Formula  Space group  Theory  Elastic stiffness coefficient c13 [GPa]  Elastic stiffness coefficient c33 [GPa]  Elastic stiffness coefficient c44 [GPa]  Poisson's ratio from the Hill-averaged bulk and shear moduli  Polycrystalline longitudinal sound velocity [km/s]  Shear sound speed (polycrystalline) [km/s]
ordered Sc0.5In0.5N  R-3m, #166  PBEsol  102.3  358.9  86.00  0.263  7.230  4.099